Computed values

manganese(II) fluorosulfate (P-3); r2SCAN+U+rVV10 (remark: without LO-TO splitting); highest optical phonon frequency at Γ: 1247 cm⁻¹
Zr₂RuPtSb₂ (I-42d), T = 600 K; r2SCAN; single-grain lattice thermal conductivity κl (a axis, 100 nm grain): 4.0 W/m·K; intragranular κ_lat along the b axis (grain size 100 nm): 4.0 W/m·K; c-axis κph within one 100 nm crystallite: 3.6 W/m·K
SrPbCu4O6 (C2/m), -4.5% uniaxial strain along [100], other dimensions held; r2SCAN; energy relative to the unstrained structure: 27.95 meV/atom; uniaxial stress (+ tensile, − compressive): -15.49 GPa
YMgAg (P-62m), (11-21) surface; r2SCAN; E_surf: 1.03 J m⁻²
monoclinic Na₂Co₂TeO₆; r2SCAN+U; Vzz(Na): -0.84 ×10²¹ V/m²; sodium electric field gradient (EFG) asymmetry parameter: 0.66; Na NQCC (absolute value): 2.12 MHz; highest-frequency Na NQR line: 1.13 MHz; Vzz(Co): 10.6 ×10²¹ V/m²; cobalt electric field gradient (EFG) asymmetry parameter: 0.03
ordered MoTe₀.₅SeS₀.₅ (P3m1); r2SCAN + SOC (remark: The undoped crystal's own electrons and holes change the coefficient by 10 μV/K or more up to 10²⁰ per cm³ at 300 K, up to 10²⁰ at 600 K and up to 10²¹ at 900 K, and the second set's often at heavier doping and lower temperature too. Those values hang on the overlap, and on giving electrons and holes the same relaxation time. r2SCAN can close a real gap. HSE06 gives these bands no gap); intrinsic electrical conductivity divided by the relaxation time at 300 K: 5.3 ×10¹⁸ per Ω m s; intrinsic electrical conductivity divided by the relaxation time at 600 K: 7.4 ×10¹⁸ per Ω m s; intrinsic electrical conductivity divided by the relaxation time at 900 K: 9.4 ×10¹⁸ per Ω m s
Zr₂CoPdZn (P2₁/m); r2SCAN; largest magnetic moment from the spin density integrated over an atomic sphere: 0.43 μB
Y₃Au₄Al₇ (C2/m); r2SCAN; absorption cross section per unit volume of a small sphere in water from 400 to 700 nm: 17 μm²/μm³; absorption cross section per unit volume of a small sphere in water from 700 to 1350 nm: 4.6 μm²/μm³
lanthanum oxyiodide (P4/nmm); r2SCAN+rVV10; bulk/shear modulus ratio: 1.39; longitudinal wave velocity: 3.27 km/s; transverse speed of sound: 1.98 km/s; mean sound speed: 2.19 km/s; characteristic Debye temperature Θ: 219 K; minimum lattice contribution to the thermal conductivity: 0.46 W/m·K
silicon diselenide (I-42d); r2SCAN+rVV10; hull distance: 0.0 meV/atom; atomization energy per atom: 3.91 eV atom⁻¹; mass per unit volume: 4.03 g cm⁻³ [measured: SiSe2 (Ibam): density 3.65 g/cm³; SiSe2 (phase not stated): cohesive energy 3.61 eV per atom (heats of formation)]
PbAg2SiS3Se (P1); optPBE-vdW; volume per atom: 23.9 Å3/atom
Ni₂Pd₃Cu₃ (Immm); r2SCAN; shortest Ni–Cu bond length: 2.52 angstrom; shortest Ni–Pd bond length: 2.52 angstrom; shortest Pd–Cu bond length: 2.60 angstrom
TlCoF3 (Pm-3m); r2SCAN+U; hull distance: 0.0 meV/atom; mass per unit volume: 7.52 g cm⁻³; SOC-corrected formation energy: -2.171 eV atom⁻¹
Hf₂GaC (R-3m); r2SCAN; mass per unit volume: 11.30 g cm⁻³; mean nearest-neighbour (NN) spacing: 2.429 angstrom; lattice parameter along the a axis: 3.278 angstrom; cell parameter along the c axis: 20.80 angstrom; mean distance d_avg of the 3 nearest atoms from the Hf site: 2.268 angstrom
ordered Ba₀.₂₅Sr₀.₅Ca₀.₂₅ (1 1 0) surface (Fm-3m), outermost layer BaSr₂Ca, subsurface BaSr₂Ca; r2SCAN; work function Φ: 2.60 eV
NdScO₃/Si insulator-semiconductor interface; dielectric-dependent PBE0 (remark: a learned potential made the glass; this method failed its lab check; 4f levels left out); calculated insulator band gap: 5.361 eV